Simulation summary

At the r2SCAN level, barium molybdenum oxide (Ba2MoO5) [P21/c] shows a density of 4.75 g/cm³, an energy above competing phases of 70 meV/atom and a cohesive energy of 5.74 eV/atom.
At the r²SCAN+rVV10 level, CuPt-ordered In0.5Ga0.5Sb shows a formation energy of -0.2 eV/atom.